Calculated properties

formula & symmetry & method & result \\
\hline
sodium lutetium yttrium oxide (Na2LuYO4) & C2/c & HSE06 & unit cell volume 424.0 Å³; number of formula units Z 4 \\
barium magnesium tantalum sulfide (Ba3MgTa2S9) & P-3m1 & MACE-MPA-0 (machine-learned potential) & unit cell volume 359.7 Å³; number of atoms in the cell 15 \\
SnPb5SiC & I-4 & r²SCAN & unit cell volume (16 atoms) 499.3 Å³ \\
CMo2 & P-3m1 & r²SCAN & unit cell volume 37.59 Å³; number of atoms in the cell 3; volume per atom 12.53 Å³ \\
Ni11Ge2Se4 & P4mm & rev-vdW-DF2 & unit cell volume (Z = 1) 235.5 Å³ \\
cesium gold bromide (CsAuBr3) & C2/m & PBE & unit cell volume 744.1 Å³; number of atoms in the cell 20 \\
NiSO4 & Cmcm & r²SCAN & unit cell volume 255.1 Å³; number of formula units Z 4 \\
Ta2O5 & Pmmn & SevenNet-0 (machine-learned potential) & unit cell volume (Z = 2) 198.2 Å³; volume per atom 14.15 Å³ \\
ordered PbSnSeS0.5Te0.5 & Cm & PBEsol & unit cell volume (16 atoms) 444.4 Å³ \\
Sn2Te3 & Pnma & r2SCAN+rVV10 & unit cell volume (Z = 4) 670.0 Å³ \\
ordered Mg0.75Hg0.25Se & P-43m & PET-OMAD-S (machine-learned potential) & unit cell volume (8 atoms) 214.3 Å³; volume per atom 26.78 Å³ \\
K4Ba4As3P & P-43m & r²SCAN & unit cell volume 467.8 Å³; number of atoms in the cell 12 \\